First-principles data

Within r2SCAN, GaAl2Sb3 in Cc is found to have a unit cell volume of 702.3 Å³ and a number of atoms in the cell of 24.